With r2SCAN, we obtain for LaRh4Se8 (space group #166) a unit cell volume (hexagonal axes) of 922.0 Å³ and a number of atoms in the cell of 39.

Calculations on NaSbO3 (sodium metaantimonate) (space group #63) with r2SCAN yield a conventional cell volume of 456.3 Å³, a number of atoms in the cell of 40 and a volume per atom of 11.41 Å³.

Calculations on TiRu3 (space group #194) with MACE-MPA-0 (machine-learned potential) yield a unit cell volume (Z = 2) of 113.6 Å³.

With MACE-MPA-0 (machine-learned potential), we obtain for In5PAs4 (space group #160) a cell volume (hexagonal axes) of 871.8 Å³, a number of atoms in the cell of 30 and a volume per atom of 29.06 Å³.

With PBE, we obtain for cubic barium dichloride (space group #225) a unit cell volume of 400.5 Å³ and a number of formula units Z of 4.

Calculations on CaBaH4 (space group #187) with PBE+D3(BJ) yield a cell volume of 84.34 Å³ and a number of formula units Z of 1.

Calculations on Nb4Ru4C3N (space group I4mm) with GAM yield a volume of the unit cell of 291.1 Å³, a number of formula units Z of 2 and a volume per atom of 12.13 Å³.

Calculations on Mg3In2 (space group #164) with PET-MAD-S 1.6 (machine-learned potential) yield a unit cell volume of 124.7 Å³ and a number of atoms in the cell of 5.

With MACE-MPA-0 (machine-learned potential), we obtain for HgPbSSe (space group #10) a volume of the conventional unit cell of 288.3 Å³ and a number of atoms in the cell of 8.

With PET-OMAD-S (machine-learned potential), we obtain for ZnPbPAs (space group I212121) a unit cell volume (Z = 4) of 397.2 Å³ and a volume per atom of 24.82 Å³.

Calculations on Sr3Ga (space group P4/mmm) with MS-B86bl yield a conventional cell volume (4 atoms) of 174.2 Å³.

Calculations on Rh2AlSn (space group #123) with r2SCAN yield a unit cell volume (Z = 1) of 60.28 Å³.